Computed values

| Crystal | Space group | Theory | Remark | Net moment [μB/formula unit] |
|---|---|---|---|---|
| CoLi7O16 | No. 12 | r2SCANh | the magnetic order is undecided | 0.00 |
| O4TiV | No. 26 | r²SCAN | other calculations of this phase find no net moment | 1.00 |
| Fe2TiO4 | I41/amd | r²SCAN | - | 0.00 |
| Ni3Sn-type Mn3Sn | - | PBEsol+SOC | other calculations of this phase find no net moment | 9.72 |
| CoCu4Pt3 | No. 2 | r²SCAN | another spin order may be lower | 2.17 |
| SrCo2O3 | Cmmm | LAK | doubtful; another spin order may be lower | 2.02 |
| Sr3Zn | No. 62 | r²SCAN | - | 0.18 |
| AuBe5-type Ni5Zr | No. 216 | PBEsol+SOC | - | 0.46 |
| GeIr2Y2 | No. 71 | r²SCAN | - | 0.00 |
| Rb2MoO4 | C2/m | r2SCAN+rVV10 | - | 0.00 |
| AgCuS4SiZn | No. 82 | HSEsol | - | 0.00 |
| LaOPPt | No. 12 | r2SCAN+rVV10 | - | 0.00 |
| BiPtSb | No. 29 | r2SCAN+rVV10 | - | 0.00 |
| BiCuP2Se6 | No. 148 | r2SCAN+rVV10 | - | 0.00 |
| AuFe2NW | No. 123 | HSE06 | not the ground state | 5.43 |
| barium disulfide (BaS2) | No. 140 | r2SCAN+D3 | - | 0.00 |